Calculated properties

When B19 MoRh is calculated with GGA-PBEsol, the unit cell volume (Z = 2) is 56.99 Å³.
When orthorhombic Ge [Cmcm, orthorhombic] is calculated with r²SCAN, the unit cell volume (8 atoms) is 183.2 Å³ and the volume per atom is 22.90 Å³.
We ran GGA-PBEsol on KRbAuBr3F [Pm] and found that its unit cell volume is 205.4 Å³ and its number of atoms in the cell is 7.
When filled skutterudite Fe4LaSb12 is calculated with r2SCANh, the unit cell volume (34 atoms) is 786.1 Å³.
We ran MACE-MPA-0 (machine-learned potential) on orthorhombic Cr4SiV3 [Pmmm, orthorhombic] and found that its unit cell volume is 98.25 Å³, its number of atoms in the cell is 8 and its volume per atom is 12.28 Å³.
When Rb2ZrBr6 [Fm-3m] is calculated with PET-OMat-S (machine-learned potential), the unit cell volume (Z = 4) is 1335 Å³.
When CuAuNiSn2 [P3m1] is calculated with TM, the unit cell volume (5 atoms) is 86.03 Å³.
We ran MACE-MPA-0 (machine-learned potential) on orthorhombic Ge2O8SiSn [Cmmm, orthorhombic] and found that its unit cell volume (24 atoms) is 238.7 Å³.